crystal, symmetry, system, functional, lattice thermal conductivity (a) [W/(m K)], lattice thermal conductivity (b) [W/(m K)], lattice thermal conductivity (c) [W/(m K)]
SrLaAsTe, R3m, at 600 K, r2SCAN+rVV10, 3.1, 3.1, 2.9
Ba2RhTaO6, P63/mmc, at 300 K, r²SCAN, 5.0, 5.0, 4.5